r2SCAN predicts that antiperovskite Mg3NBi has a unit-cell volume (Z = 1) of 84.43 Å³.
RPBE gives AuZn2SbO4 (space group P2/m) a unit-cell volume (8 atoms) of 120.5 Å³.
r2SCAN predicts that MnRh5Al2 (space group P4/mmm) has a unit-cell volume of 109.0 Å³, a number of formula units Z of 1 and a volume per atom of 13.63 Å³.
PBEsol gives MnNiB2P2 (space group #6) a unit-cell volume of 63.46 Å³, a number of atoms in the cell of 6 and a volume per atom of 10.58 Å³.
rev-vdW-DF2 predicts that Ge8S2Se5Te (space group Pm) has a unit-cell volume of 377.4 Å³ and a number of atoms in the cell of 16.
r2SCAN gives discandium trisulfide (space group #70) a unit-cell volume (80 atoms) of 1709 Å³.
rev-vdW-DF2 predicts that 3R graphite (carbon) has a unit-cell volume (hexagonal axes) of 52.08 Å³ and a number of atoms in the cell of 6.
r2SCAN+rVV10 predicts that K2ZnGeSe4 (space group #82) has a unit-cell volume of 447.7 Å³, a number of formula units Z of 2 and a volume per atom of 27.98 Å³.
vdW-DF2 gives GaAl2BN4 (space group #121) a unit-cell volume of 158.5 Å³, a number of formula units Z of 2 and a volume per atom of 9.905 Å³.
r2SCAN predicts that NiPd3Si4 (space group #11) has a unit-cell volume (16 atoms) of 225.4 Å³ and a volume per atom of 14.09 Å³.
MACE-MPA-0 (machine-learned potential) predicts that wurtzite ZnTe (space group P63mc) has a unit-cell volume (4 atoms) of 119.7 Å³ and a volume per atom of 29.92 Å³.
PET-OMat-S (machine-learned potential) predicts that RbIrF6 (space group R-3m) has a unit-cell volume (hexagonal axes) of 425.5 Å³, a number of formula units Z of 3 and a volume per atom of 17.73 Å³.
r2SCAN predicts that KNa11BiNb3O16 (space group #8) has a unit-cell volume of 817.9 Å³ and a number of formula units Z of 2.
SevenNet-0 (machine-learned potential) gives Fe3Pt6Ni2Ag (space group C2/m) a unit-cell volume (Z = 2) of 340.6 Å³ and a volume per atom of 14.19 Å³.
SevenNet-0 (machine-learned potential) predicts that Sb2TaOsO8 (space group #82) has a unit-cell volume of 317.8 Å³, a number of formula units Z of 2 and a volume per atom of 13.24 Å³.
r2SCAN+U predicts that MgFe2O3 (space group #63) has a unit-cell volume of 277.9 Å³, a number of atoms in the cell of 24 and a volume per atom of 11.58 Å³.